We ran PBE on TaNbC2 (P-6m2) and found that its cell volume V (8 atoms) is 93.00 Å³.